Calculated properties

hexagonal LaCo2Al9 (20-21) (space group P6/mmm, no. 191), no spin; DFT (PBEsol); surface energy 1.34 J/m2
triclinic AuSbF6 (space group P-1, no. 2); DFT (r2SCAN); hole mass (at 4° from c) 3.2 m_e; hole mass (at 19° from [1−10]) 12 m_e; hole mass (at 19° from [11−1]) 22 m_e
rhombohedral Sc3GaAlN5 (space group R3m, no. 160), +3% uniaxial strain along [0001], other dimensions held; DFT (r2SCAN); lowest optical phonon at the zone centre (negative if imaginary) 63.28 cm⁻¹; mean electronic relative permittivity 5.875; long-wavelength refractive index (mean over directions) 2.424; birefringence (extraordinary less ordinary index) -0.064
ZnTaNbO6 (space group P42nm); hybrid DFT (HSE06); net moment 0.00 μB/atom
tetragonal BaSr2Ti2O7 (space group I4/mmm, no. 139), electron transport; r2SCAN with spin–orbit coupling; Seebeck coefficient at 300 K (doping 1e+18 per cm³) -538 μV/K; Seebeck coefficient at 300 K (doping 1e+19 per cm³) -341 μV/K; Seebeck coefficient at 300 K (doping 1e+20 per cm³) -157 μV/K; Seebeck coefficient at 300 K (doping 1e+21 per cm³) -28 μV/K
CLYC (Cs2LiYCl6); r2SCAN+rVV10 and r2SCAN; electron Frohlich coupling 6.11; hole Frohlich coupling 7.46; mean longitudinal polar phonon 29 meV
rhombohedral Ba2CuAu (space group R3m, no. 160); WC; density of states within about 0.2 eV of the Fermi level 0.690 states/eV per atom; mean Fermi velocity 3.529 10⁵ m/s
orthorhombic Li2Mo2O5(SeO3)2 (space group Pmn2_1, no. 31); r2SCAN+rVV10; cohesive energy 4.81 eV per atom
orthorhombic Ge2TcO6 (space group Pbcn, no. 60); DFT (r2SCAN); energy of formation -1.73 eV/atom
beta-NaS, +1% biaxial strain in the (0001) plane; DFT (PBEsol); strain normal to the (0001) plane -0.450 %
Mn2NiPt8 (space group C2/m); r2SCAN with spin–orbit coupling; magnetic anisotropy constant 2.62 MJ/m³; magnetic anisotropy energy 0.89 meV per magnetic atom; spin magnetisation 0.11 T
δ-NbN, dilute Nb-site La (La_Nb); DFT (r2SCAN); heat of solution at saturation 0.45 eV; change of volume 18.0 Å³ per solute atom
monoclinic Cd5MgS6 (space group C2/m, no. 12); DFT (r2SCAN); lowest optical phonon at the zone centre (negative if imaginary) 76.05 cm⁻¹
Fm-3m Al(110) on P-421m BaS3(101); r2SCAN+rVV10; shortest distance across 2.24 Å; interface dipole 0.225 eV
C7H3NO4Pb (space group P21/c); hybrid DFT (HSE06); computed least direct gap 4.26 eV; computed band gap with spin-orbit coupling 4.06 eV; computed least direct gap with spin-orbit coupling 4.22 eV
tetragonal Ca2AgZn (space group P4/mmm, no. 123); hybrid DFT (HSE06); volume 25.9 Å³/atom